Calculated properties

According to DFT (PBEsol), Cu4Si2SeSTe4 (space group Cm) has a volume of the conventional unit cell of 550.3 Å³ and a number of formula units Z of 2.
According to PET-OMat-S (machine-learned potential), FeZn13 (space group C2/m) has a unit-cell volume of 411.7 Å³, a number of formula units Z of 2 and a volume per atom of 14.70 Å³.
At the r2SCAN meta-GGA level, Cu2Ga2Se3S (space group C2) shows a conventional cell volume of 335.4 Å³, a number of formula units Z of 2 and a volume per atom of 20.96 Å³.
At the r2SCAN meta-GGA level, CuHf2Sb3 (space group P-4m2) shows a conventional cell volume (Z = 1) of 130.2 Å³ and a volume per atom of 21.71 Å³.
At the r2SCAN meta-GGA level, ZrCoGe (space group Pnma) shows a volume of the conventional unit cell of 187.3 Å³ and a number of formula units Z of 4.
According to DFT (PBEsol), BaCuIn3 (space group Pm-3m) has a volume of the conventional unit cell of 134.9 Å³ and a number of formula units Z of 1.
According to MACE-MPA-0 (machine-learned potential), PbIn9 (space group C2) has a unit cell volume of 558.4 Å³ and a number of atoms in the cell of 20.
At the r2SCAN meta-GGA level, PrBi2O4I (space group P4/mmm) shows a unit cell volume of 155.7 Å³ and a number of formula units Z of 1.
At the DFT (PBEsol) level, Rh2Ir (space group R-3m) shows a unit-cell volume (hexagonal axes, 9 atoms) of 123.5 Å³ and a volume per atom of 13.72 Å³.
According to DFT-LDA, KLiTaNbO6 (space group R3) has a unit cell volume (hexagonal axes) of 354.6 Å³ and a number of formula units Z of 3.
According to r2SCAN+rVV10, GeSi7 (space group P-4m2) has a conventional cell volume of 162.4 Å³ and a number of formula units Z of 1.
According to r2SCAN meta-GGA, HfBe (space group Pm-3m) has a cell volume V of 30.18 Å³ and a number of atoms in the cell of 2.